Pt2Nb3Ti3 [Pmm2, no. 25] was studied in LDA, where its calculated band gap Eg equals 0.00 eV.

Within r²SCAN, RuNi5Sc6 [Cmmm, no. 65] is found to have a net spin moment of 0.00 Bohr magnetons per atom.

Holes in CuAgSr2O4 [P4/mmm, no. 123] was studied in HSE06 with spin–orbit coupling, where its thermoelectric power at 300 K and a carrier density of 1e+18 cm⁻³ equals 16 μV K⁻¹, its thermoelectric power at 300 K and a carrier density of 1e+19 cm⁻³ equals 16 μV K⁻¹, its thermoelectric power at 300 K and a carrier density of 1e+20 cm⁻³ equals 15 μV K⁻¹ and its thermoelectric power at 300 K and a carrier density of 1e+21 cm⁻³ equals 14 μV K⁻¹.

Within r2SCAN+U+rVV10 shifted to the HSE06 gap, C6H20CuMnO16 [P-1] is found to have a refractive index (589 nm, 43° from c) of 1.48, an index of refraction at 41° to the a-axis for a wavelength of 589 nm of 1.61 and a refractive index n at 41° from [010] (λ = 589 nm) of 1.66.

AgMn2Hf3 [P4/mmm, no. 123] was studied in r²SCAN, where its calculated SOC-corrected band gap equals 0.00 eV.

Within r²SCAN, Ga7InN8 [Cm, no. 8] is found to have a temperature derivative of the energy gap at 300 K of -0.34 meV/K, a zero-point renormalization of the band gap of -218 meV, a band-gap renormalisation ΔEg at T = 300 K of -273 meV, a ΔEg (0 K → 300 K) of -55 meV and an isotropic average of the electronic dielectric tensor of 5.70.

A Zr(Cu)^0 center in Al2CuZr [P4/mmm, no. 123] (simulation box of 32 atoms) was studied in r2SCAN+SOC, where its near-Fermi-level density of states (DOS, window half-width ≈ 0.4 eV) equals 0.360 states/eV per atom.

Within r²SCAN, cubic perovskite AlGdO3 is found to have a stiffness coefficient c11 of 401 GPa, a stiffness coefficient c12 of 132 GPa and a stiffness coefficient c44 of 167 GPa.

AlRuU [P-62m, no. 189] was studied in r²SCAN, where its atomic volume equals 18.4 Å³ per atom.

The (112) surface plane of BeZnSe2 [P-4m2, no. 115] (Se-terminated, with ZnBe beneath, from the bulk band edges) was studied in r²SCAN, where its surface EA equals 2.91 eV.

In2Ag6Au [C2/m, no. 12] was studied in LDA, where its near-Fermi-level density of states (DOS, window half-width ≈ 0.4 eV) equals 0.282 states/eV per atom.

K2Fe3(P2O7)2·2H2O [P21/c, no. 14] was studied in r2SCAN+U, where its net spin moment equals 0.00 Bohr magnetons per atom.

BaKPSe4 [Pnma, no. 62] was studied in r2SCAN+rVV10 and r2SCAN, where its frequency of the strongest IR mode equals 436 cm-1, its IR intensity of the most intense mode equals 271 km/mol, its sum of IR intensities equals 1030 km/mol and its frequency of the highest polar LO mode equals 460 cm-1.

CuInHfS4 [Imma] was studied in r²SCAN, where its atomic volume equals 20.6 Å³ per atom.

Within HSE06, NaLiPaTe3 [Cmcm] is found to have a calculated band gap Eg of 2.10 eV.

Within r2SCAN+U, NiP2TeO8 [P-1] is found to have a maximum spin moment within an atomic sphere of 1.68 Bohr magnetons.

Within r²SCAN, a small electron polaron in Sb2O3 [Pccn, no. 56] is found to have a trapping energy of 0.21 eV, a trap level below the conduction band edge of 1.82 eV and a distortion energy E_dist of 1.61 eV.

Within r2SCAN+rVV10, VK2P2S7 [C2/m, no. 12] is found to have a NN P–S separation of 1.98 Å, a NN V–S separation of 2.41 Å and a NN K–S separation of 3.17 Å.

Experimentally, ErPdBi (F-43m) has a Young's modulus of 110 GPa (half-Heusler, polycrystal, spark plasma sintered, PEM). Within revPBE, ErPdBi [F-43m] is found to have an effective isotropic shear modulus μ of 35.6 GPa, an isotropic Young's modulus of 92.4 GPa, an isotropic transverse contraction ratio of 0.296, an elastic modulus C11 of 119 GPa, an elastic modulus C12 of 54.1 GPa and an elastic modulus C13 of 54.1 GPa.

Sn2InSc3 [C2/c, no. 15] was studied in r²SCAN, where its EFG Vzz (In) equals 12.4 ×10²¹ V/m², its In-site field-gradient asymmetry parameter equals 0.13, its modulus of the indium nuclear quadrupole coupling e²Qq/h equals 231 MHz, its maximum indium nuclear quadrupole resonance (NQR) frequency equals 38.4 MHz, its EFG Vzz (Sn) equals 16.2 ×10²¹ V/m² and its Sn-site field-gradient asymmetry parameter equals 0.37.

Al5CoFe4 [P4/mmm, no. 123] was studied in r²SCAN, where its stiffness coefficient c11 equals 303 GPa, its stiffness coefficient c12 equals 56.5 GPa, its stiffness coefficient c13 equals 97.1 GPa, its stiffness coefficient c33 equals 200 GPa, its stiffness coefficient c44 equals 104 GPa and its stiffness coefficient c66 equals 110 GPa.

Within r2SCAN with spin–orbit coupling, Sr8Sb4OF2 [I4/mmm, no. 139] is found to have a thermoelectric power of the undoped crystal at 600 K with density-of-states scattering of -396 μV K⁻¹ and a thermoelectric power of the undoped crystal at 900 K with density-of-states scattering of -229 μV K⁻¹.

MgO [Pm-3m, no. 221] was studied in r²SCAN, where its CBM effective mass equals 0.32 m_0.

Within r²SCAN, Ca2Mg3Rh [R-3m] is found to have a plasma energy of 3.17 eV, an rms electron group velocity at EF of 5.69 ×10⁵ m/s, a ρ0λ product of 30.6 ×10⁻¹⁶ Ω m², a ħω_p,min of 3.01 eV, a ħω_p (max) of 3.24 eV and a product of resistivity and electron mean free path along the most favourable axis of 29.6 ×10⁻¹⁶ Ω m².